- Tl3VSe4 [I-43m, #217]: r2SCAN+rVV10 and r2SCAN highest figure of merit for piezoelectric energy harvesting 4.8 GPa